DFT results

TiNiIrGa (space group No. 119); r²SCAN; 3d orbital population per Ti atom (occupied states) 2.9; DOS-weighted average of E − EF over occupied Ti 3d states -2.79 eV; 3d orbital population per Ni atom (occupied states) 8.8; DOS-weighted average of E − EF over occupied Ni 3d states -2.35 eV; 5d orbital population per Ir atom (occupied states) 8.0; DOS-weighted average of E − EF over occupied Ir 5d states -3.56 eV
CrV2Te6 (space group C2/m); r2SCAN+rVV10; 3d orbital population per Cr atom (occupied states) 5.0; DOS-weighted average of E − EF over occupied Cr 3d states -1.80 eV; 3d orbital population per V atom (occupied states) 3.9; DOS-weighted average of E − EF over occupied V 3d states -1.74 eV; 5s orbital population per Te atom (occupied states) 1.9; DOS-weighted average of E − EF over occupied Te 5s states -10.98 eV
BaPbCu2F8 (space group No. 97); r2SCAN+U; 5p orbital population per Ba atom (occupied states) 5.9; occupied Ba 5p band centre relative to the VBM -9.42 eV; 6s orbital population per Pb atom (occupied states) 1.9; occupied Pb 6s band centre relative to the VBM -4.08 eV; 6p orbital population per Pb atom (occupied states) 0.6; occupied Pb 6p band centre relative to the VBM -3.33 eV
K2Zr(AsO4)2 (space group No. 147); r²SCAN; 3p orbital population per K atom (occupied states) 6.0; occupied K 3p band centre relative to the VBM -11.02 eV; 4d orbital population per Zr atom (occupied states) 1.7; occupied Zr 4d band centre relative to the VBM -3.12 eV; 4s orbital population per As atom (occupied states) 0.5; occupied As 4s band centre relative to the VBM -7.74 eV
Rb2AgHgF6 (space group No. 225); r²SCAN; 4p orbital population per Rb atom (occupied states) 6.0; DOS-weighted average of E − EF over occupied Rb 4p states -9.57 eV; 4d orbital population per Ag atom (occupied states) 9.4; DOS-weighted average of E − EF over occupied Ag 4d states -2.66 eV; 5d orbital population per Hg atom (occupied states) 9.8; DOS-weighted average of E − EF over occupied Hg 5d states -5.31 eV
CH5SeSBr3 (space group P1); r2SCAN+rVV10; 4p orbital population per Br atom (occupied states) 5.3; occupied Br 4p band centre relative to the VBM -2.47 eV
La2Ni2Al3 (space group No. 12); r²SCAN; 5d orbital population per La atom (occupied states) 2.3; DOS-weighted average of E − EF over occupied La 5d states -1.91 eV; 4f orbital population per La atom (occupied states) 0.2; DOS-weighted average of E − EF over occupied La 4f states -1.42 eV; 3d orbital population per Ni atom (occupied states) 8.9; DOS-weighted average of E − EF over occupied Ni 3d states -1.98 eV
Tl2MgCl3F (space group No. 71); r2SCAN+rVV10; 6s orbital population per Tl atom (occupied states) 1.9; occupied Tl 6s band centre relative to the VBM -3.25 eV; 6p orbital population per Tl atom (occupied states) 0.6; occupied Tl 6p band centre relative to the VBM -2.86 eV; 3p orbital population per Cl atom (occupied states) 5.5; occupied Cl 3p band centre relative to the VBM -2.26 eV
Sc3Mg3IrGe2 (space group No. 189); r²SCAN; 3d orbital population per Sc atom (occupied states) 1.9; DOS-weighted average of E − EF over occupied Sc 3d states -1.69 eV; 5d orbital population per Ir atom (occupied states) 8.5; DOS-weighted average of E − EF over occupied Ir 5d states -2.30 eV; 4s orbital population per Ge atom (occupied states) 1.5; DOS-weighted average of E − EF over occupied Ge 4s states -8.63 eV
GdZnTl (space group No. 194); r²SCAN; 5d orbital population per Gd atom (occupied states) 2.3; DOS-weighted average of E − EF over occupied Gd 5d states -2.25 eV; 4f orbital population per Gd atom (occupied states) 7.0; DOS-weighted average of E − EF over occupied Gd 4f states -5.82 eV; 3d orbital population per Zn atom (occupied states) 9.9; DOS-weighted average of E − EF over occupied Zn 3d states -7.56 eV
FeHC5O4 (space group No. 12); r²SCAN; 3d orbital population per Fe atom (occupied states) 6.1; DOS-weighted average of E − EF over occupied Fe 3d states -3.58 eV; 1s orbital population per H atom (occupied states) 0.6; DOS-weighted average of E − EF over occupied H 1s states -7.47 eV; 2p orbital population per C atom (occupied states) 2.2; DOS-weighted average of E − EF over occupied C 2p states -7.06 eV
ScAgBi2 (space group P4/mmm); r²SCAN; 3d orbital population per Sc atom (occupied states) 1.9; DOS-weighted average of E − EF over occupied Sc 3d states -1.88 eV; 4d orbital population per Ag atom (occupied states) 9.8; DOS-weighted average of E − EF over occupied Ag 4d states -5.05 eV; 6s orbital population per Bi atom (occupied states) 1.8; DOS-weighted average of E − EF over occupied Bi 6s states -11.24 eV
Ba4Nb2TeO12 (space group No. 160); r²SCAN; 5p orbital population per Te atom (occupied states) 1.3; occupied Te 5p band centre relative to the VBM -4.88 eV; 2p orbital population per O atom (occupied states) 5.1; occupied O 2p band centre relative to the VBM -1.90 eV
C14H8Cl4K2O5 (space group C2/c); r2SCAN+rVV10; 3p orbital population per K atom (occupied states) 6.0; occupied K 3p band centre relative to the VBM -11.45 eV; 1s orbital population per H atom (occupied states) 0.6; occupied H 1s band centre relative to the VBM -5.80 eV; 2p orbital population per C atom (occupied states) 2.6; occupied C 2p band centre relative to the VBM -4.72 eV
MgNiPt2 (space group No. 139); r²SCAN; 3d orbital population per Ni atom (occupied states) 8.7; DOS-weighted average of E − EF over occupied Ni 3d states -2.20 eV; 5d orbital population per Pt atom (occupied states) 9.2; DOS-weighted average of E − EF over occupied Pt 5d states -3.42 eV
K2ZnCr4O14·2H2O (space group P-1); r²SCAN; 3p orbital population per K atom (occupied states) 6.0; occupied K 3p band centre relative to the VBM -10.54 eV; 3d orbital population per Zn atom (occupied states) 9.9; occupied Zn 3d band centre relative to the VBM -3.64 eV; 3d orbital population per Cr atom (occupied states) 3.9; occupied Cr 3d band centre relative to the VBM -3.51 eV
Ni2AuZn3 (space group No. 123); r²SCAN; 3d orbital population per Ni atom (occupied states) 9.1; DOS-weighted average of E − EF over occupied Ni 3d states -1.88 eV; 5d orbital population per Au atom (occupied states) 9.8; DOS-weighted average of E − EF over occupied Au 5d states -5.23 eV; 3d orbital population per Zn atom (occupied states) 10; DOS-weighted average of E − EF over occupied Zn 3d states -7.60 eV
Zr4GaPN2 (space group P-6m2); r²SCAN; 3p orbital population per P atom (occupied states) 3.8; DOS-weighted average of E − EF over occupied P 3p states -3.59 eV; 2p orbital population per N atom (occupied states) 4.1; DOS-weighted average of E − EF over occupied N 2p states -5.33 eV
EuP5O14 (space group No. 14); r²SCAN; 2p orbital population per O atom (occupied states) 4.9; occupied O 2p band centre relative to the VBM -3.08 eV
Tl3GdBr6 (space group No. 14); r2SCAN+rVV10; 4p orbital population per Br atom (occupied states) 5.4; occupied Br 4p band centre relative to the VBM -1.63 eV
C22H16O (space group P-1); r2SCAN+rVV10; 2p orbital population per C atom (occupied states) 2.8; occupied C 2p band centre relative to the VBM -4.96 eV; 1s orbital population per H atom (occupied states) 0.7; occupied H 1s band centre relative to the VBM -5.81 eV; 2p orbital population per O atom (occupied states) 4.6; occupied O 2p band centre relative to the VBM -3.34 eV
CaYRu2In4 (space group No. 38); r²SCAN; 4d orbital population per Y atom (occupied states) 2.0; DOS-weighted average of E − EF over occupied Y 4d states -2.30 eV; 4d orbital population per Ru atom (occupied states) 7.7; DOS-weighted average of E − EF over occupied Ru 4d states -1.60 eV; 5s orbital population per In atom (occupied states) 1.1; DOS-weighted average of E − EF over occupied In 5s states -5.76 eV
Hf3Zr2Ge3 (space group No. 193); r²SCAN; 4p orbital population per Ge atom (occupied states) 3.1; DOS-weighted average of E − EF over occupied Ge 4p states -3.14 eV
BaMg6In4 (space group No. 187); r²SCAN; 5p orbital population per Ba atom (occupied states) 6.0; DOS-weighted average of E − EF over occupied Ba 5p states -14.21 eV; 5s orbital population per In atom (occupied states) 1.6; DOS-weighted average of E − EF over occupied In 5s states -5.70 eV; 5p orbital population per In atom (occupied states) 3.4; DOS-weighted average of E − EF over occupied In 5p states -2.16 eV
BaAgAuIn (space group R3m); r²SCAN; 5s orbital population per In atom (occupied states) 1.5; DOS-weighted average of E − EF over occupied In 5s states -5.77 eV; 5p orbital population per In atom (occupied states) 2.8; DOS-weighted average of E − EF over occupied In 5p states -2.36 eV
C8H6Br2HgN4 (space group No. 14); r2SCAN+rVV10; 5d orbital population per Hg atom (occupied states) 9.9; occupied Hg 5d band centre relative to the VBM -5.54 eV; 2p orbital population per C atom (occupied states) 2.5; occupied C 2p band centre relative to the VBM -5.51 eV; 2p orbital population per N atom (occupied states) 3.4; occupied N 2p band centre relative to the VBM -4.13 eV
Ag2PbO2 (space group C2/c); r²SCAN; 4d orbital population per Ag atom (occupied states) 9.7; occupied Ag 4d band centre relative to the VBM -3.29 eV; 6s orbital population per Pb atom (occupied states) 1.7; occupied Pb 6s band centre relative to the VBM -6.32 eV; 6p orbital population per Pb atom (occupied states) 1.2; occupied Pb 6p band centre relative to the VBM -3.25 eV
La6SnAs2Se3 (space group C2/m); r2SCAN+rVV10; 5d orbital population per La atom (occupied states) 2.0; 4f orbital population per La atom (occupied states) 0.2; DOS-weighted average of E − EF over occupied La 4f states -2.13 eV; 5s orbital population per Sn atom (occupied states) 1.3; DOS-weighted average of E − EF over occupied Sn 5s states -6.83 eV; 5p orbital population per Sn atom (occupied states) 2.9
K2PbSnTe4 (space group No. 121); r2SCAN+rVV10; 3p orbital population per K atom (occupied states) 6.0; occupied K 3p band centre relative to the VBM -14.26 eV; 6s orbital population per Pb atom (occupied states) 2.0; occupied Pb 6s band centre relative to the VBM -7.85 eV; 6p orbital population per Pb atom (occupied states) 1.8; 5s orbital population per Sn atom (occupied states) 1.4
CoOs2F12 (space group No. 2); r2SCAN+U+rVV10; 3d orbital population per Co atom (occupied states) 7.1; occupied Co 3d band centre relative to the VBM -2.55 eV; 5d orbital population per Os atom (occupied states) 5.0; occupied Os 5d band centre relative to the VBM -4.40 eV; 2p orbital population per F atom (occupied states) 5.5; occupied F 2p band centre relative to the VBM -4.31 eV
W2NiPt8 (space group No. 12); r²SCAN; 5d orbital population per W atom (occupied states) 4.8; DOS-weighted average of E − EF over occupied W 5d states -3.57 eV; 3d orbital population per Ni atom (occupied states) 8.7; DOS-weighted average of E − EF over occupied Ni 3d states -1.93 eV; 5d orbital population per Pt atom (occupied states) 8.9; DOS-weighted average of E − EF over occupied Pt 5d states -3.87 eV
Y6Sb2Te3Se (space group No. 12); r2SCAN+rVV10; 4d orbital population per Y atom (occupied states) 2.1; DOS-weighted average of E − EF over occupied Y 4d states -3.38 eV; 5s orbital population per Sb atom (occupied states) 1.5; DOS-weighted average of E − EF over occupied Sb 5s states -10.12 eV; 5p orbital population per Sb atom (occupied states) 3.9; DOS-weighted average of E − EF over occupied Sb 5p states -3.17 eV